Calculated properties

According to DFT (r2SCAN), Al$_{10}$Cu$_2$Ca (space group Fmmm) has an energy above hull of 54 meV/atom, a cohesive energy of 3.67 eV/atom, a states at Fermi level of 0.33 per eV per atom, an unenhanced Sommerfeld coefficient of 10.1 mJ/(mol K²) and a density of 3.38 g/cm³.

According to DFT (r2SCAN), Mn$_2$Na$_2$SiSe$_6$ (space group C2/m) has an energy above hull of 71 meV/atom, a cohesive energy of 3.43 eV/atom, a states at Fermi level of 0.20 per eV per atom, an unenhanced Sommerfeld coefficient of 5.3 mJ/(mol K²) and a density of 4.40 g/cm³.

At the DFT (r2SCAN) level, Ga$_6$Au$_2$Pd (space group Immm) shows an energy above hull of 0.0 meV/atom, a cohesive energy of 3.41 eV/atom, a states at Fermi level of 0.36 per eV per atom, an unenhanced Sommerfeld coefficient of 7.56 mJ/(mol K²), a density of 9.23 g/cm³ and a formation energy with spin-orbit coupling of -0.323 eV/atom.

At the DFT (r2SCAN) level, RhCo$_4$Ta (space group F$\bar{4}$3m) shows an energy above hull of 24 meV/atom, a cohesive energy of 5.55 eV/atom, a states at Fermi level of 1.08 per eV per atom, an unenhanced Sommerfeld coefficient of 15.24 mJ/(mol K²), a density of 11.68 g/cm³ and a formation energy with spin-orbit coupling of -0.169 eV/atom.

According to DFT (r2SCAN), Zn$_3$AgSr$_4$ (space group Pmm2) has an energy above hull of 5 meV/atom, a cohesive energy of 2.03 eV/atom, a states at Fermi level of 0.78 per eV per atom, an unenhanced Sommerfeld coefficient of 14.64 mJ/(mol K²) and a density of 4.31 g/cm³.

According to DFT (r2SCAN), Sc4AuC2Sb (space group P-6m2) has an energy above hull of 34 meV/atom, a cohesive energy of 5.45 eV/atom, a states at Fermi level of 0.36 per eV per atom, an unenhanced Sommerfeld coefficient of 6.72 mJ/(mol K²), a density of 6.24 g/cm³ and a formation energy with spin-orbit coupling of -0.791 eV/atom.

According to DFT (r2SCAN), AlZn$_2$Pd$_3$Zr$_3$ (space group Amm2) has an energy above hull of 0.0 meV/atom, a cohesive energy of 4.66 eV/atom, a states at Fermi level of 0.63 per eV per atom, an unenhanced Sommerfeld coefficient of 13.32 mJ/(mol K²) and a density of 7.97 g/cm³.

At the DFT (r2SCAN) level, MgCo6Ga6 (space group Immm) shows an energy above hull of 29 meV/atom, a cohesive energy of 3.79 eV/atom, a states at Fermi level of 0.43 per eV per atom, an unenhanced Sommerfeld coefficient of 13.3 mJ/(mol K²) and a density of 7.61 g/cm³.

At the DFT (r2SCAN) level, LaAu3Sn2 (space group Immm) shows an energy above hull of 39 meV/atom, a cohesive energy of 3.99 eV/atom, a states at Fermi level of 0.33 per eV per atom, an unenhanced Sommerfeld coefficient of 4.68 mJ/(mol K²), a density of 11.38 g/cm³ and a formation energy with spin-orbit coupling of -0.543 eV/atom.

At the DFT (r2SCAN) level, FrPu2F8 (space group C2/m) shows an energy above hull of 0.0 meV/atom, a states at Fermi level of 0.76 per eV per atom, an unenhanced Sommerfeld coefficient of 19.8 mJ/(mol K²), a density of 7.79 g/cm³ and a formation energy with spin-orbit coupling of -3.887 eV/atom.

At the DFT (r2SCAN) level, Ir2CoGa (space group P4/mmm) shows an energy above hull of 74 meV/atom, a cohesive energy of 5.60 eV/atom, a states at Fermi level of 0.69 per eV per atom, an unenhanced Sommerfeld coefficient of 6.48 mJ/(mol K²), a density of 15.9 g/cm³ and a formation energy with spin-orbit coupling of -0.125 eV/atom.

According to DFT (r2SCAN), Fe$_2$SrC$_2$ (space group I4/mmm) has an energy above hull of 142 meV/atom, a cohesive energy of 5.22 eV/atom, a states at Fermi level of 0.22 per eV per atom, an unenhanced Sommerfeld coefficient of 2.60 mJ/(mol K²) and a density of 5.71 g/cm³.